[r²SCAN+rVV10 with independent particles and HSE06's gap, where absorption reaches 1 per μm] SbTeCl (P3m1): photon energy at which the absorption coefficient reaches 1 μm⁻¹ = 1.92 eV
[r²SCAN+rVV10] LuBiSe3 (Fddd): density = 7.03 g/cm³, ΔE vs. competing phases = 28 meV per atom, atomization energy per atom = 4.29 eV per atom